DFT results

We ran DFT-r2SCAN on trigonal scandium cobalt zinc germanide ScCo2ZnGe2 in P-3m1 and found that its Drude plasma energy ħΩ_p is 3.15 eV, its √⟨v_F²⟩ is 3.23 ×10⁵ m/s, its product of resistivity and mean free path is 17.2 ×10⁻¹⁶ Ω m², its lowest plasma frequency ω_p is 2.47 eV, its Drude plasma energy (maximum over directions) is 3.45 eV and its resistivity × MFP along the best axis is 14.7 ×10⁻¹⁶ Ω m².